First-principles data

Crystal, Symmetry, System, Method, Result
Ba3Ir2Ga4, C2/m, -, r²SCAN, volume 26.2 Å³/atom
SrPtOsO6, "P312, no. 149", -, r²SCAN, electron density of states mass 2.7 m_e; effective density of conduction states at 300 K 1.1e+20 per cm³; distance to the next conduction band of its spin 2.16 eV; distance to the conduction bottom of the other spin 0.66 eV; hole mass 5.9 m_e; hole density of states mass 6.6 m_e
Sr2AgGa, "P4/mmm, no. 123", -, r²SCAN, plasma frequency 4.35 eV; rms Fermi velocity 5.52 ×10⁵ m/s; resistivity times mean free path 15.6 ×10⁻¹⁶ Ω m²; lowest plasma frequency 4.11 eV; highest plasma frequency 4.47 eV; resistivity times mean free path along best axis 14.8 ×10⁻¹⁶ Ω m²
antiperovskite Ca3SnO, -, "(110) biaxial strain, ε = +0.75%", LDA, lowest optical phonon at the zone centre (negative if imaginary) 113.4 cm⁻¹